Calculated properties

compound & space group & method & remark & result \\
\hline
Rh2ZnSi2 & P4/mbm & PBEsol & - & cell volume V (Z = 2) 134.9 Å³ \\
Ti$_2$Fe$_3$Pt$_4$ & C2/m & EAM (force field) & - & unit cell volume (18 atoms) 251.1 Å³; volume per atom 13.95 Å³ \\
tetragonal barium yttrium tantalate & - & r2SCAN & - & unit cell volume 302.0 Å³; number of atoms in the cell 20 \\
Ta5NbN6 & R3 & MACE-MPA-0 (machine-learned potential) & doubtful: it relaxed to a cell whose proportions differ from the given one's by over 8% & unit cell volume (hexagonal axes) 455.9 Å³; number of formula units Z 3 \\
antifluorite Na2Se & Fm-3m & PBE+D3 & - & conventional cell volume (Z = 4) 301.7 Å³ \\
cubic perovskite lanthanum aluminium oxide & - & SCAN & - & cell volume V (Z = 1) 53.95 Å³ \\
Cs$_2$RhBr$_4$F$_2$ & I4/mmm & r2SCAN+rVV10 & - & unit cell volume 547.0 Å³; number of atoms in the cell 18 \\
SiS$_2$ (silicon(IV) sulfide) & I4$_1$22 & HSE06 & - & conventional cell volume (48 atoms) 1254 Å³ \\
MgS & P3m1 & r2SCAN+D3(BJ)+SOC & - & unit cell volume 268.1 Å³; number of atoms in the cell 12 \\
CoB & Cmcm & r2SCAN & - & unit cell volume (Z = 4) 61.04 Å³ \\
Ca$_4$Au$_2$Se & P2$_1$/m & MACE-MPA-0 (machine-learned potential) & - & volume of the conventional unit cell (Z = 2) 424.8 Å³ \\
NaAgO & P$\bar{4}$2m & PBE & - & unit cell volume (Z = 4) 236.1 Å³ \\